[r²SCAN with HSE06 band edges] LaZnSbO [P4/nmm], Fe on Zn's site, in the growth that favours it most: defect formation enthalpy with the Fermi energy at midgap = 0.47 eV
[r²SCAN with HSE06 band edges] delafossite YCuO₂ [R3̄m], O self-interstitial (Oᵢ), at the chemical potential limit most favorable to the defect (remark: further charges may be stable): defect formation enthalpy with the Fermi energy at midgap = 0.72 eV
[r²SCAN+rVV10 with HSE06 band edges] half-Heusler LaPdBi, missing La atom (v_La), at the chemical potential limit most favorable to the defect: defect formation enthalpy with the Fermi energy at midgap = 2.13 eV
[r²SCAN+rVV10 with HSE06 band edges] orthorhombic Sr₂YAlTe₅ [Cmc2₁], Al antisite on the Y site (Al_Y), at the chemical potential limit most favorable to the defect: defect formation enthalpy with the Fermi energy at midgap = 0.81 eV